gamma'-MoC [P63/mmc] by r²SCAN => density of C p states at the Fermi level 0.103 per eV per atom of any kind